DFT results

[r²SCAN+D4] TeS (P3221): lowest optical phonon frequency at Γ = 58 1/cm, highest phonon frequency at Γ with the non-analytical term correction = 303 1/cm
[r²SCAN+rVV10] NbMoO₅Cl (Pm): lowest optical phonon frequency at Γ = 81 1/cm, highest phonon frequency at Γ with the non-analytical term correction = 1049 1/cm, total width Δω of the hyperbolic spectral ranges = 666 1/cm, lowest IR-active phonon frequency = 193 1/cm
[r²SCAN+rVV10] alpha-V₂O₅: lowest optical phonon frequency at Γ = 64 1/cm, highest phonon frequency at Γ with the non-analytical term correction = 1104 1/cm, average polar-mode frequency ⟨ω⟩ = 263 1/cm
[r²SCAN+rVV10] lithium aluminum iodide (LiAlI₄) (Pmn2₁): lowest optical phonon frequency at Γ = 26 1/cm, highest phonon frequency at Γ with the non-analytical term correction = 370 1/cm
[r²SCAN+rVV10] rubidium chloride (RbCl₅) (I4/mmm): lowest optical phonon frequency at Γ = -25 1/cm, highest phonon frequency at Γ with the non-analytical term correction = 479 1/cm
[r²SCAN+rVV10] SnP₂S₆ (Fdd2): lowest optical phonon frequency at Γ = 35 1/cm, highest phonon frequency at Γ with the non-analytical term correction = 607 1/cm
[r²SCAN+rVV10] magnesium mercury cadmium telluride (MgHgCd₂Te₄) (C2): lowest optical phonon frequency at Γ = -21 1/cm, highest phonon frequency at Γ with the non-analytical term correction = 267 1/cm
[r²SCAN+rVV10] HgAsO₃ (P-31m): lowest optical phonon frequency at Γ = 31 1/cm, highest phonon frequency at Γ with the non-analytical term correction = 757 1/cm
[r²SCAN+D4] ThNBr (P4/nmm): lowest optical phonon frequency at Γ = 76 1/cm, highest phonon frequency at Γ with the non-analytical term correction = 631 1/cm, minimum principal static dielectric constant εs,min = 10.77
[r²SCAN+rVV10] NaAsS₂ (P2₁/c): lowest optical phonon frequency at Γ = 29 1/cm, highest phonon frequency at Γ with the non-analytical term correction = 430 1/cm
[r²SCAN+rVV10] cesium titanium sulfide (Cs₂TiS₃) (Cmcm): lowest optical phonon frequency at Γ = 43 1/cm, highest phonon frequency at Γ with the non-analytical term correction = 477 1/cm
[r²SCAN+rVV10] potassium nitride (KN₃) (R-3m): lowest optical phonon frequency at Γ = 126 1/cm, highest phonon frequency at Γ with the non-analytical term correction = 2233 1/cm